Computed values

BaSr2SnO5 in Immm, No. 71 / DFT (r2SCAN) (remark: has imaginary modes) / most imaginary phonon frequency -70 cm-1 / highest phonon frequency ω_max 770 cm-1 / highest zone-centre LO frequency 770 cm-1
BaZnTi2O6 in C2/c, No. 15 / DFT (r2SCAN) (remark: has imaginary modes) / most imaginary phonon frequency -11 cm-1 / highest phonon frequency ω_max 891 cm-1 / highest zone-centre LO frequency 891 cm-1
NH4MnPO4·H2O in Pmn21 / r²SCAN+U+rVV10 (remark: has imaginary modes) / most imaginary phonon frequency -93 cm-1 / highest phonon frequency ω_max 3595 cm-1 / highest zone-centre LO frequency 3595 cm-1
YBi2TaO8 in Cmmm, No. 65 / DFT (r2SCAN) (remark: has imaginary modes) / most imaginary phonon frequency -476 cm-1